Simulation summary

VFeRhPt in Pmmm (P = 12 GPa) was studied in GGA-PBEsol (remark: doubtful), where its largest V–ligand distance in the first coordination shell equals 2.627 Å and its volumetric strain equals -4.439 %.